First-principles data

## YbFe<sub>2</sub>Ge<sub>2</sub> (space group No. 139)
DFT-r2SCAN results
total spin moment: 5.14 μB per formula unit

## RaBaFe<sub>4</sub>O<sub>8</sub> (space group No. 162)
r²SCAN+U results
net magnetic moment per formula unit: 0.00 μB

## B20 MnSi (space group P213)
DFT-r2SCAN results
total magnetic moment: 2.02 μB/formula unit

## LiMgZnAlS<sub>4</sub> (space group No. 82)
DFT-r2SCAN results
net moment: 0.00 μB per formula unit

## NiZr2O5 (space group Cmmm)
r²SCAN+U results
magnetic moment: 0.00 μB/formula unit

## MgMnZnN<sub>3</sub> (space group No. 9)
DFT-PBEsol results
remark: another spin order may be lower
net magnetic moment: 1.93 μB/formula unit

## InSiPS (space group No. 1)
r²SCAN+rVV10 results
total magnetic moment per formula unit: 0.00 μB

## Lu<sub>7</sub>Pt<sub>3</sub> (space group No. 186)
DFT-r2SCAN results
magnetic moment: 1.74 μB/formula unit

## Sc3CdC (space group Pm-3m)
DFT-r2SCAN results
total magnetic moment: 0.81 μB/formula unit

## Mn3CuF8 (space group P2/m)
DFT-PBEsol results
remark: another spin order may be lower
net moment per formula unit: 4.00 μB

## NiAgB<sub>2</sub>F<sub>8</sub> (space group No. 164)
revTPSS results
remark: another spin order may be lower
magnetic moment per formula unit: 1.21 μB

## TlPb<sub>2</sub>TaO<sub>6</sub> (space group No. 12)
DFT-HSE06 results
total magnetic moment: 0.00 μB per formula unit